{"compound": "NdSb₃Te₆", "space_group": "P2₁/m", "method": "r2SCAN with independent particles and HSE06's gap, at long wavelengths", "static birefringence Δn (IPA)": 0.438, "index of refraction n(λ → ∞) at the independent-particle level": 4.61}
{"compound": "K3MgTiBr9", "space_group": "P63", "method": "r2SCAN with independent particles and HSE06's gap, at long wavelengths", "static birefringence Δn (IPA)": 0.006, "index of refraction n(λ → ∞) at the independent-particle level": 1.88}